r2SCAN gives AlPt3Mn (No. 15) a field gradient Vzz (Mn) of -1.92 ×10²¹ V/m², a field gradient's asymmetry (Mn) of 0.28, a quadrupole coupling size (Mn) of 15.3 MHz, a highest NQR line (Mn) of 4.53 MHz, a field gradient Vzz (Al) of -0.88 ×10²¹ V/m² and a field gradient's asymmetry (Al) of 0.82. r2SCAN gives Ga6Ni2Zr3 (No. 59) a field gradient Vzz (Ni) of 1.92 ×10²¹ V/m², a field gradient's asymmetry (Ni) of 0.84, a quadrupole coupling size (Ni) of 7.53 MHz and a highest NQR line (Ni) of 4.19 MHz. r2SCAN+rVV10 gives Rb2SiOSe2 (C2/m) a field gradient Vzz (Si) of 2.94 ×10²¹ V/m², a field gradient's asymmetry (Si) of 0.28, a field gradient Vzz (O) of 6.49 ×10²¹ V/m², a field gradient's asymmetry (O) of 0.87, a quadrupole coupling size (O) of 4.02 MHz and a highest NQR line (O) of 1.09 MHz. r2SCAN+rVV10 gives Ag3Er2CsTe5 (No. 63) a field gradient Vzz (Cs) of 4.18 ×10²¹ V/m², a field gradient's asymmetry (Cs) of 0.20, a quadrupole coupling size (Cs) of 0.347 MHz and a highest NQR line (Cs) of 0.074 MHz.